Calculated properties

1. P-3m1 MgCl2(0001) on P4/nmm BaHI(001): r²SCAN+rVV10 with HSE06 band edges hole barrier from the film into the substrate -2.97 eV, electron barrier from the substrate into the film 0.542 eV
2. Zn2Pd3Nb (P4/mmm): DFT-r2SCAN calculated band gap 0.00 eV
3. InBiBa2S5 (Cmc21), Co incorporated on the In sublattice: r²SCAN+rVV10 with HSE06 band edges (remark: further charges may be stable) number of unpaired electrons (q = 0) 4, number of unpaired electrons (q = -1) 3
4. CdTa8 (I4/mmm): PET-OMAD-S (machine-learned potential) Voigt–Reuss–Hill shear modulus 40.96 GPa, isotropic Young's modulus in the Voigt–Reuss–Hill (VRH) scheme 113.9 GPa, elastic stiffness constant C11 197.5 GPa, elastic stiffness constant C12 163.6 GPa, elastic stiffness constant C13 155.5 GPa, elastic stiffness constant C33 212.1 GPa